Simulation summary

C15H12N2O [P-1] by DFT (r2SCAN) => r2SCAN band gap without spin-orbit coupling 2.73 eV
Rb3Sc3TiS8 [R-3m] by DFT (r2SCAN) => r2SCAN band gap without spin-orbit coupling 1.26 eV
K2BaBe2F8 [R-3m] by DFT (r2SCAN) => r2SCAN band gap without spin-orbit coupling 8.41 eV
Li3LaI6 [C2] by DFT (r2SCAN) => r2SCAN band gap without spin-orbit coupling 3.50 eV
Fr2UO2S2 [C2/m] by DFT (r2SCAN) => r2SCAN band gap without spin-orbit coupling 1.65 eV
C9H3BCl4F2N2 [P-1] by DFT (r2SCAN) => r2SCAN band gap without spin-orbit coupling 1.50 eV
In2HfI2Cl4 [C2/m] by DFT (r2SCAN) => r2SCAN band gap without spin-orbit coupling 2.34 eV
C9H11NOS [P-1] by DFT (r2SCAN) => r2SCAN band gap without spin-orbit coupling 3.09 eV